DFT results

## ordered In₀.₂Ga₀.₈As₀.₄P₀.₆ (R3m)
optB86b-vdW results
cell volume (hexagonal axes, 30 atoms): 679.6 Å³

## alpha-cristobalite silicon dioxide (P4₁2₁2)
GGA-PBE results
cell volume (12 atoms): 183.1 Å³

## BaBi₂ (P2₁/m)
BEEF-vdW results
cell volume (Z = 2): 236.8 Å³

## TaCoAl₅ (P4/mmm)
optB88-vdW results
cell volume: 109.6 Å³
number of formula units Z: 1

## V12ZnAl3 (Pmmm)
r²SCAN results
cell volume: 218.1 Å³
number of atoms in the cell: 16

## ZnAl₂SnAs₄ (I-42m)
r²SCAN results
cell volume (16 atoms): 384.5 Å³

## YMn3Ga4O12 (Im-3)
r²SCAN results
remark: not the ground state
cell volume: 397.6 Å³
number of atoms in the cell: 40

## Ho₇Cr₄Sn₁₃ (Pm)
GGA-PBE results
cell volume (Z = 1): 592.3 Å³
volume per atom: 24.68 Å³